Calculated properties

Q: What does r2SCAN meta-GGA give for Sr₂CuH₆ (space group P3̄m1, trigonal)?
A: The unit cell volume (9 atoms) is 99.94 Å³.

Task: estimate the r2SCAN meta-GGA result for TlRu₂O₈ (space group C2/m, monoclinic).
Answer: volume of the unit cell 374.4 Å³ and number of atoms in the cell 22

Task: estimate the r2SCAN meta-GGA result for Y₅ScN₆ (space group C2/m, monoclinic).
Answer: unit cell volume 339.1 Å³ and number of atoms in the cell 24

Task: estimate the r2SCAN meta-GGA result for GaVO₄ (space group Cmmm, orthorhombic).
Answer: unit cell volume (12 atoms) 117.7 Å³

Task: estimate the DFT (PBE) result for In₃AlGaN₂Sb₃ (space group Cm, monoclinic).
Answer: cell volume V (Z = 2) 477.7 Å³

Q: What does DFT (PBE) give for InB₃N₄ (space group P6̄m2, hexagonal)?
A: The unit cell volume (8 atoms) is 90.15 Å³.

Q: What does PET-OMAD-S (machine-learned potential) give for VTa₅C₆ (space group P3̄m1, trigonal)?
A: The cell volume (12 atoms) is 127.0 Å³.

Task: estimate the PET-MAD-S 1.6 (machine-learned potential) result for ZnHfN₂ (space group I4̄2d, tetragonal).
Answer: volume of the conventional unit cell (Z = 4) 212.9 Å³ and volume per atom 13.31 Å³